Simulation summary

PtSe4 (P2_1/c) was studied in r2SCAN+rVV10, where its net moment per formula unit equals 0.00 μB.